Simulation summary

crystal	functional	remark	result
SnO2 (110) on an In2Ge2O7 (010) substrate	r²SCAN+rVV10	-	interface separation energy 1.19 J m-2; minimum interfacial distance 2.03 Å; interface dipole 0.602 eV
Ti5Si3 (0001) on an α-W (111) substrate	r²SCAN+rVV10	-	interface separation energy 5.55 J m-2; minimum interfacial distance 2.49 Å; Φ(Ti5Si3) − Φ(W) -1.21 eV
MoSi2 (001) on a BeTe (100) substrate, fit 2	r²SCAN+rVV10	this method failed a lab check: work of separation	interface separation energy 1.15 J m-2
Pt2Si (101) on a V (110) substrate	r²SCAN+rVV10	-	interface separation energy 4.21 J m-2; minimum interfacial distance 2.43 Å; Φ(Pt2Si) − Φ(V) 0.07 eV
TaO2 (100) on a LaBO3 (011) substrate, fit 2	r²SCAN+rVV10	this method failed a lab check: work of separation	interface separation energy 0.703 J m-2
BaPdS2 (010) on a TlInS2 (0001) substrate	r²SCAN+rVV10	-	interface separation energy 0.525 J m-2; minimum interfacial distance 2.93 Å; interface dipole -0.949 eV
Ce (001)/VN (001) (rock salt structure) stack	r²SCAN+rVV10	this method failed its lab check	work of interfacial separation per unit area 2.65 J m-2; work of adhesion (capped at twice the metal surface energy) 2.65 J m-2; contact angle (CA) 36 degrees
Ca4Al6O13 (100) on a RuTe2 (100) substrate	r²SCAN+rVV10	-	interface separation energy 0.53 J m-2; minimum interfacial distance 2.15 Å; interface dipole -0.40 eV
WP2 (010) on a CuGaS2 (101) substrate	r²SCAN+rVV10	this method failed a lab check: work of separation	interface separation energy 0.91 J m-2
V3B4 (001) on an YCuS2 (100) substrate	r²SCAN+rVV10	this method failed a lab check: work of separation	interface separation energy 1.51 J m-2
Pa-3 MgTe2(100) on Fm-3m RbCl(100)	r²SCAN+rVV10	-	interface separation energy 0.215 J m-2; minimum interfacial distance 2.45 Å; interface dipole 1.19 eV
P-3m1 Sc2C(0001) on F-43m BAs(110), fit 3	r²SCAN+rVV10	this method failed a lab check: work of separation	interface separation energy 3.14 J m-2
TiN (001)/ZnGa2O4 (001) (spinel structure) stack	r²SCAN+rVV10	this method failed its lab check	work of interfacial separation per unit area 2.30 J m-2; work of adhesion (capped at twice the metal surface energy) 2.30 J m-2; contact angle (CA) 73 degrees
Ni2Si (001) on a Mg2PN3 (100) substrate	r²SCAN+rVV10	this method failed a lab check: work of separation	interface separation energy 2.02 J m-2
ScAs (100) on a Zr2InN (0001) substrate	r²SCAN+rVV10	-	interface separation energy 2.99 J m-2; minimum interfacial distance 2.77 Å; Φ(ScAs) − Φ(Zr2InN) -0.25 eV
Ni2B (101) on an In (001) substrate	r²SCAN+rVV10	-	interface separation energy 2.70 J m-2; minimum interfacial distance 2.43 Å; Φ(Ni2B) − Φ(In) 0.92 eV
La4Ti3O12 (10-14) on a Ge (100) substrate	r²SCAN+rVV10	-	interface separation energy 1.21 J m-2; minimum interfacial distance 1.85 Å; interface dipole -1.10 eV
KMgF3 (110) on a Ge (110) substrate, fit 2	r²SCAN+rVV10	-	interface separation energy 0.673 J m-2; minimum interfacial distance 2.11 Å; interface dipole -1.35 eV
PdCoO2 (01-12) on a BaPbO3 (100) substrate	r²SCAN+rVV10	this method failed a lab check: work of separation	interface separation energy 1.82 J m-2
Pnma Ca2Si(100) on P42/mnm MgTa2O6(100)	r²SCAN+rVV10	-	interface separation energy 1.06 J m-2; minimum interfacial distance 2.27 Å; interface dipole -2.18 eV
P63/mmc Sr(10-11) on Pnma ZrPtGe(001)	r²SCAN+rVV10	-	interface separation energy 2.14 J m-2; minimum interfacial distance 2.81 Å; Φ(Sr) − Φ(ZrPtGe) -2.16 eV
Cu3Au(111) on Al-ended LiAlO2(101) (γ-LiAlO2 structure)	r²SCAN+rVV10	this method failed a lab check: a work of adhesion's change between two substrates	work of interfacial separation per unit area 1.25 J m-2; work of adhesion (capped at twice the metal surface energy) 1.25 J m-2; contact angle (CA) 104 degrees
Ta2Se3 (10-1) on a BaPbO3 (121) substrate	r²SCAN+rVV10	this method failed a lab check: work of separation	interface separation energy 1.67 J m-2
TiO2 (112) (I4_1/amd) on a Sr3As4 (010) substrate	r²SCAN+rVV10	-	interface separation energy 0.687 J m-2; minimum interfacial distance 2.44 Å; interface dipole 1.62 eV